At the r2SCAN and r2SCAN+rVV10 level, orthorhombic ScAlSe3 (Ama2) shows a max. EO coefficient r_ij of 2.62 pm/V, a largest product of the cubed refractive index and the Pockels coefficient of 44.1 pm/V and a maximum electro-optic figure of merit n³r/ε (ε along the field) of 3.67 pm/V.
At the DFT (r2SCAN) level, orthorhombic RbNiPu2S4 (Cmcm) shows a zz component of the Rb electric-field-gradient tensor in its principal axis system of -2.19 ×10²¹ V/m², an EFG asymmetry (Rb) of 0.68, a magnitude of C_Q(Rb) of 7.08 MHz, a highest-frequency Rb NQR line of 3.81 MHz, a zz component of the Ni electric-field-gradient tensor in its principal axis system of -5.87 ×10²¹ V/m² and an EFG asymmetry (Ni) of 0.83.
At the r2SCAN+rVV10 level, the MoO2(100) [P2_1/c]/Ba3MgNb2O9(0001) [P-3m1] interface (remark: this method failed a lab check: work of separation) shows a work per unit area to separate the interface into two free surfaces of 1.21 J/m2.
At the DFT-PBEsol level, rhombohedral Cd8S6SeTe (R3m) ([0001] axis strained by +2%, remaining dimensions unchanged) (remark: without LO-TO splitting) shows a maximum zone-center phonon frequency (no LO-TO splitting) of 282 cm^-1.
At the r2SCAN shifted to the HSE06 gap level, orthorhombic RbLiThO3 (Cmcm) shows a long-wavelength index of refraction of 1.79, an ε_∞ of 3.19, a real part of the complex refractive index at 589 nm of 1.81, a long-wavelength refractive-index anisotropy of 0.114, a birefringence (λ = 589 nm) of 0.122 and an Abbe coefficient of 43.
At the r2SCAN+U+rVV10 level, orthorhombic TiBr2Cl (Amm2) shows a hole effective mass along a of 1.0 m0, an effective mass of holes in the b direction of 15 m0 and a hole effective mass along [001] of 39 m0.
At the r2SCAN+rVV10 shifted to the HSE06 gap level, monoclinic SrAcGaS4 (P2_1/m) shows a long-wavelength index of refraction of 2.29, an ε_∞ of 5.24, a real part of the complex refractive index at 589 nm of 2.38, a long-wavelength refractive-index anisotropy of 0.055, a birefringence (λ = 589 nm) of 0.055 and an Abbe coefficient of 19.
According to HSE06 with spin-orbit coupling, monoclinic CaAlSiN3 (CASN) (Cc) (using the r²SCAN-relaxed structure) has a calculated band gap E_g of 4.73 eV. In experiments on CaAlSiN3 (Cmc21), the optical gap is 5.3 eV (powder, absorption edge, approximate, diffuse reflection).
At the r2SCAN+rVV10 level, monoclinic SrCdInBr5 (C2/c) shows a zz component of the In electric-field-gradient tensor in its principal axis system of 6.97 ×10²¹ V/m², an EFG asymmetry (In) of 0.35, a magnitude of C_Q(In) of 130 MHz and a highest-frequency In NQR line of 21.5 MHz.
According to vdW-DF3-opt1, tetragonal LaAuIn5 (P4/mmm) has a V/N of 25.1 Å³ per atom.
According to DFT (r2SCAN), triclinic SrMg2(AsO4)2 (P-1) has a Fröhlich α (electrons) of 2.46, a binding energy of the electron polaron of 140 meV, a conduction-band polaron mass of 0.73 m0 and a mean polar LO phonon energy of 55 meV.
At the DFT (r2SCAN) level, CsCl-type LaIn (Pm-3m) shows a mean vibrational wavenumber of the La sublattice of 86 cm^-1 and a mean vibrational wavenumber of the In sublattice of 84 cm^-1.
According to DFT (r2SCAN), rhombohedral NbCr2C2 (R-3m) (uniaxially strained by +0.75% along [1-100]) has a lowest q = 0 optical phonon frequency ν_opt (minus sign if imaginary) of 133.9 cm^-1.
According to DFT (r2SCAN), orthorhombic Sr2ScGaS5 (Cmc2_1) has an effective mass of holes in the b direction of 1.0 m0, a hole effective mass along [001] of 2.4 m0 and a hole effective mass along a of 2.4 m0.
According to G0W0+BSE, wolframite-type scandium tantalate (P2/c) (uniaxially strained by -2% along [010]) has a binding energy E_b of the lowest-energy direct exciton of 0.669 eV and a refractive index at 589 nm including excitonic effects of 2.205.
According to DFT (r2SCAN), tetragonal Hf5Co2Pt (I4/mcm) has a real dielectric function ε_1(633 nm) of -1.5 and an ε″(633 nm) of 24.
At the r2SCAN+rVV10 with HSE06 band edges level, a Ti monovacancy in monoclinic BaSrTiS4 (P2_1/m) (Δμ at the growth limit of lowest defect ΔH_f) (remark: further charges may be stable) shows a formation energy at the VBM for charge state +2 of -1.44 eV, a formation energy at the VBM for charge state +1 of 0.16 eV, a formation energy at the VBM for charge state 0 of 1.68 eV, a formation energy at the VBM for charge state -1 of 3.85 eV and a formation energy at the VBM for charge state -2 of 5.05 eV.
According to DFT (r2SCAN), Mo2CrRh9 (P4/mmm) has a plasma energy of 4.94 eV, a Fermi velocity v_F (rms) of 4.23 ×10⁵ m/s, a ρλ of 9.50 ×10⁻¹⁶ Ω m², a minimum plasma frequency of 4.04 eV, a ħω_p (max) of 5.33 eV and a product of bulk resistivity and mean free path (ρ_0λ) along the optimal axis of 8.03 ×10⁻¹⁶ Ω m².
At the r2SCAN+rVV10 shifted to the HSE06 gap level, monoclinic PaIBr (C2/m) shows a calculated onset energy in excess of the band gap E_g of 0.16 eV, a direct absorption onset at α = 10 μm⁻¹ of 0.60 eV, a direct optical absorption coefficient α at λ = 589 nm of 34 per μm and an ideal solar cell efficiency η (thickness L = 0.5 μm, direct absorption) of 7.7 %.
According to hybrid DFT (HSE06), the (110) surface of Ag2Ga2Te3S (C2) (ending in Te over Ga, Te and Ga, from the bulk band edges) has a surface ionisation energy of 5.55 eV.
At the DFT (r2SCAN) level, Sr2Ir7In12 (P-6) shows a density of electronic states at ε_F of 0.51 per eV per atom.
According to DFT (r2SCAN), cubic Li2CdPb (F-43m) has a mean Li Bader volume of 4.3 Å3, a mean Cd Bader volume of 30.6 Å3 and a mean Pb Bader volume of 43.6 Å3.
According to DFT (r2SCAN), monoclinic La2GaN3 (C2/c) (600 K) has an intragranular κ_lat along the a axis (grain size 100 nm) of 1.4 W/mK, a lattice thermal conductivity along the b axis within a single 100 nm grain of 1.4 W/mK and a c-axis lattice thermal conductivity of a single 100 nm grain of 1.6 W/mK.
At the DFT (r2SCAN) level, monoclinic La2Ru2Si2B (C2/m) shows a 5d-projected electron count per La site in the occupied bands of 2.1, a centre of gravity of the occupied La 5d states with respect to the Fermi energy of -2.46 eV, a 4f-projected electron count per La site in the occupied bands of 0.2, a centre of gravity of the occupied La 4f states with respect to the Fermi energy of -1.97 eV, a 4d-projected electron count per Ru site in the occupied bands of 7.4 and a centre of gravity of the occupied Ru 4d states with respect to the Fermi energy of -2.83 eV.